| Formula | Symmetry | Theory | Result |
|---|---|---|---|
| ScNiB4 | I4/mmm | r2SCAN | cell volume 448.8 Å³; number of formula units Z 8; volume per atom 9.350 Å³ |
| MgZnSe2 | R3m | PBEsol | conventional cell volume (hexagonal axes) 290.8 Å³; number of atoms in the cell 12; volume per atom 24.23 Å³ |
| BaS2 | Immm | MACE-MPA-0 (machine-learned potential) | volume of the unit cell 191.2 Å³; number of atoms in the cell 6; volume per atom 31.87 Å³ |
| W6MoSn | Pm-3 | HSE06 | volume of the conventional unit cell (8 atoms) 130.6 Å³; volume per atom 16.33 Å³ |
| AgPd2AuF8 | P-1 | r2SCAN+rVV10 | unit cell volume 165.7 Å³; number of formula units Z 1; volume per atom 13.81 Å³ |
| GaAl2PN2 | P3m1 | LDA | unit-cell volume (6 atoms) 80.77 Å³ |
| HfTa2C2 | Immm | r2SCAN | cell volume V (10 atoms) 136.8 Å³; volume per atom 13.68 Å³ |
| FeGeF7 | P42/mmc | r2SCAN+U+rVV10 | volume of the unit cell 287.8 Å³; number of formula units Z 2 |
| Ca2NF | P-3m1 | PBEsol | volume of the conventional unit cell (Z = 1) 61.38 Å³; volume per atom 15.34 Å³ |
| Na5YW4O16 | I41/a | r2SCAN | unit cell volume (Z = 4) 1431 Å³; volume per atom 13.76 Å³ |
| ZnPtAgGa | F-43m | PBEsol | cell volume V (16 atoms) 241.6 Å³ |
| Si3CGe2 | P3m1 | LDA | unit-cell volume 102.4 Å³; number of atoms in the cell 6 |